Simulation summary

Compound	Symmetry	System	Functional	Result
Zr3WRe5 intermetallic	R-3, rhombohedral	(11-26) face	r2SCAN	surface energy σ 2.99 J m-2
MgTa2Ru3 intermetallic	P4/mmm, tetragonal	-	r2SCAN	volume-normalized absorption cross section of a small nanosphere in water (400–700 nm) 7.9 μm²/μm³; volume-normalized absorption cross section of a small nanosphere in water (700–1350 nm) 3.1 μm²/μm³